Computed values

r2SCAN + SOC predicts that I1 O7 V1 Zn2 in Pc, no. 7 has a spin-orbit-induced spin splitting in the valence band of 0.00 meV, a conduction-band spin splitting of 11 meV and a conduction-band spin-splitting coefficient α of 0.11 eV Å.

r2SCAN + SOC predicts that Zr3N4 in R-3m has a spin-orbit-induced spin splitting in the valence band of 0.00 meV, an α (VB spin splitting) of 0.00 eV Å, a conduction-band spin splitting of 0.00 meV and a conduction-band spin-splitting coefficient α of 0.00 eV Å.

r2SCAN + SOC gives O8 W2 Zr1 in C2/m, no. 12 a spin-orbit-induced spin splitting in the valence band of 0.00 meV, an α (VB spin splitting) of 0.00 eV Å, a conduction-band spin splitting of 0.00 meV and a conduction-band spin-splitting coefficient α of 0.00 eV Å.

r2SCAN + SOC gives Ba1 Ca3 S4 in P6₃/mmc, no. 194 a spin-orbit-induced spin splitting in the valence band of 0.00 meV, an α (VB spin splitting) of 0.00 eV Å, a conduction-band spin splitting of 0.00 meV and a conduction-band spin-splitting coefficient α of 0.00 eV Å.